γ-TiAl | r2SCAN meta-GGA | Ti 3d projected DOS at the Fermi level (states/eV per Ti atom) 1.22 | Al 3p projected DOS at the Fermi level (states/eV per Al atom) 0.19
Pd4Au4Zn in I4/mmm | r2SCAN meta-GGA | electric field gradient Vzz at Pd 2.37 ×10²¹ V/m² | asymmetry parameter η of the Pd EFG tensor 0.29 | Pd quadrupolar coupling magnitude 37.8 MHz | highest-frequency Pd NQR line 11.2 MHz | electric field gradient Vzz at Zn 1.23 ×10²¹ V/m² | asymmetry parameter η of the Zn EFG tensor 0.00
Rh2Pt7 in P-31m, (0001) facet | r2SCAN+rVV10 | specific surface energy 1.93 J/m2
CrPd6Ga in P4/mmm | r2SCAN meta-GGA | nearest-neighbour Pd–Ga distance 2.74 angstrom | distance between nearest palladium atoms 2.74 angstrom | nearest-neighbour Cr–Pd distance 2.75 angstrom
Nd(HF)(BF4)2F in P2_1/m | r2SCAN meta-GGA (remark: has imaginary modes) | frequency of the most unstable phonon mode -22 cm^-1 | phonon cutoff frequency 3338 cm^-1 | highest zone-centre LO frequency 3338 cm^-1
Mg2Zn3SeTe4 in R3m | r2SCAN meta-GGA | heat of formation -0.83 eV atom⁻¹
amorphous aluminum-oxygen (40 at.% Al and 60 at.% O), interstitial iron (Fe_i), averaged over sites | HSE06 hybrid DFT (remark: this method failed its lab check; a learned potential made the glass) | (+2/+3) level relative to the valence band maximum 1.06 eV | (+2/+3) level's depth below the conduction band minimum 4.41 eV | (+1/+2) level relative to the valence band maximum 3.71 eV | (+1/+2) level's depth below the conduction band minimum 1.75 eV | (0/+1) level relative to the valence band maximum 4.83 eV | (0/+1) level's depth below the conduction band minimum 0.63 eV
MgCd4Te5 in R3m, Mg vacancy | r2SCAN+rVV10 with HSE06 band edges | (-2/-1) level relative to the valence band maximum 0.80 eV | (-2/-1) level's depth below the conduction band minimum 0.98 eV
TbAuAl in Pnma | r2SCAN meta-GGA | C44 71.0 GPa | C55 40.7 GPa | C66 45.7 GPa
ScNbGa in P4/nmm | r2SCAN meta-GGA | ρ0 × λ (∥ c) 182.3 10⁻¹⁶ Ω m²
Sn2NbTe2 in I4/mmm | optB88-vdW | V/N 27.4 Å³/atom
Ga3AsSb2 in Pmm2, neutral arsenic-on-antimony antisite (As_Sb) (site 3 of 3), 24-atom cell, chemical potentials of the pure elements | PET-OMat-S (machine-learned potential) | E_f -0.25 eV